With r2SCAN with HSE06 band edges, we obtain for Caᵢ in Ag₂CaO₄ (I4₁/a) (in equilibrium with the phases into which the crystal would decompose) (remark: further charges may be stable) a formation energy E_f of the defect with charge +1 for a Fermi level at the top of the valence band of 2.56 eV and a formation energy E_f of the defect with charge 0 for a Fermi level at the top of the valence band of 4.34 eV. With GGA-PBEsol, we obtain for CrCsTe₂ (R3m) a ν_VRH of 0.257, a longitudinal wave velocity of the polycrystalline aggregate of 3.304 km/s, a polycrystalline shear wave velocity of 1.889 km/s and a ΘD (elastic) of 198.8 K. Calculations on As₄Rb₂Zn₅ (Cmcm) with r²SCAN yield an occupation n_4p per Rb atom of 6.0, a barycentre of the filled part of the Rb 4p band referenced to the valence band edge Ev of -11.86 eV, an occupation n_3d per Zn atom of 10, a barycentre of the filled part of the Zn 3d band referenced to the valence band edge Ev of -7.25 eV, an occupation n_4s per As atom of 1.8 and a barycentre of the filled part of the As 4s band referenced to the valence band edge Ev of -10.72 eV. Calculations on Sn₃O₄ (tritin tetroxide) (Pbam) with HSE06 yield a calculated smallest direct band-gap energy Eg,dir of 1.82 eV, a calculated band gap in the presence of spin-orbit coupling of 1.78 eV and a calculated Eg^dir (with SOC) of 1.82 eV. Experimentally, Sn3O4 (phase not stated) has an optical gap of 2.62 eV (hydrothermally grown microspheres). Calculations on Ba₂N₈Si₅ (001) (Pmn2₁) with r²SCAN (remark: may be polar) yield a surface energy γ of 2.02 J/m². Calculations on V_{S}⁰ in BaFe₂OS₂ (Pmmn) (S-rich) with r²SCAN yield an E_f of 3.85 eV. With HSE06, we obtain for Si on Te's site in amorphous TeO2 (mean over sites) (remark: this method failed its lab check; a learned potential made the glass; the carrier often lies away from the defect) a donor level (+1/0) above Ev of 0.64 eV, a donor level (+1/0) below Ec of 3.28 eV, an acceptor level (0/-1) above Ev of 2.97 eV, an acceptor level (0/-1) below Ec of 0.95 eV, a double acceptor level (-1/-2) above Ev of 2.10 eV and a double acceptor level (-1/-2) below Ec of 1.82 eV. Calculations on Rb2Ag2GeS4 (C2/c) with r2SCAN+rVV10 yield a single-crystal elastic constant C44 of 11.1 GPa, a single-crystal elastic constant C55 of 12.5 GPa, a single-crystal elastic constant C66 of 11.3 GPa, a single-crystal elastic constant C15 of 1.1 GPa, a single-crystal elastic constant C25 of -1.6 GPa and a single-crystal elastic constant C35 of -1.3 GPa. With r²SCAN, we obtain for Y2Co3Ga (P63/mmc) a bare Drude plasma energy of 2.39 eV, a minimum unscreened plasma energy over polarizations of 1.74 eV, a first (lowest) plasmon energy of 14.60 eV, a −Re(ε)/Im(ε) at a wavelength of 633 nm of 0.13, a solar absorptance αs (opaque) of 41 % and a visible light transmittance of a 10 nm film of 23 %. With r2SCAN+U, we obtain for CrTaO₄ (chromium tantalate) (I4₁md) (at 300 K) a 50% thermal conductivity accumulation frequency at 100 nm grain size of 104 cm-1 and a 90% thermal conductivity accumulation frequency at 100 nm grain size of 294 cm-1. Calculations on VO2 (Pbca) with r2SCAN+U yield a calculated band gap of 0.36 eV. In the lab, VO2 (monoclinic, P21/c) shows a band gap of 0.7 eV (low-temperature semiconducting phase). With r²SCAN, we obtain for FeNiSn4 (P4/mcc) a Fermi-level DOS projected onto Fe 3d orbitals (per eV per Fe atom) of 0.34, a Fermi-level DOS projected onto Ni 3d orbitals (per eV per Ni atom) of 0.36, a Fermi-level DOS projected onto Sn 5s orbitals (per eV per Sn atom) of 0.074 and a Fermi-level DOS projected onto Sn 5p orbitals (per eV per Sn atom) of 0.19. Calculations on GeO₈Si₂Sn (Cmmm) with GGA-PBEsol yield a compression modulus of 249 GPa. Calculations on Cs₂O₁₂Pu₃Ru (P1̄) with r2SCAN+U yield a ΔE_hull of 100 meV per atom and a density ρ of 6.61 g/cm^3. Calculations on Cu₄EuGa (Cmmm) with r²SCAN yield a magnetic moment per atom of 0.00 μB/atom. With r2SCAN+rVV10 with HSE06 band edges, we obtain for the Ta₂O₅(100) (B-type pentoxide structure)–CoAl(110) interface an n-SBH of 1.00 eV. With r2SCAN+rVV10, we obtain for At₃CsV (P6₃/mmc) an effective mass of holes in the a–b plane of 6.5 mₑ and a hole effective mass along the c axis of 2.6 mₑ. Calculations on a film, in (101) orientation, of Ag₂Cu₃ (about 8 Å thick, with Ir for the outermost Ag) with HSE06 yield a DOS near EF (about ±0.2 eV) of 0.393 states/eV per atom. Calculations on Sr7Au3 (P63mc) with r²SCAN (remark: metallic, and in good metals electrons carry most of the heat) yield a B/G of 2.89, a speed of sound (longitudinal) of 2.54 km/s, a transverse elastic wave velocity vt of 1.24 km/s, an average sound velocity of 1.39 km/s, a characteristic Debye temperature Θ of 122 K and a minimum lattice contribution to the thermal conductivity of 0.24 W/mK. With r2SCAN+rVV10, we obtain for Am₃AsSe₂ (Immm) a magnetization of 1.46 T and a P(EF) of 100 %. With r²SCAN, we obtain for CaIn₄O₈Sc (R3m) a G-modulus of 42.0 GPa, a Young's modulus of 114 GPa, a negative ratio of transverse to axial strain of 0.36, a density ρ of 5.67 g/cm^3, a bulk modulus of 139 GPa and a universal anisotropy of 0.39. Calculations on GeNTi₂ (101̄1) (P6₃/mmc) (half a plane of N termination above Ge) with r²SCAN yield a workfunction of 3.98 eV. With HSE06, we obtain for KPH2S2 (C2/c) a calculated band gap of 4.57 eV. Calculations on CaLaRh (P3m1) with r2SCAN+rVV10 yield an electric field gradient Vzz at Ca of 0.11 ×10²¹ V/m², a Ca quadrupolar asymmetry parameter ηQ of 0.00, a Ca NQCC (absolute value) of 0.112 MHz, a position of the highest-frequency peak in the calcium NQR spectrum of 0.024 MHz, an electric field gradient Vzz at La of -0.38 ×10²¹ V/m² and a La quadrupolar asymmetry parameter ηQ of 0.00.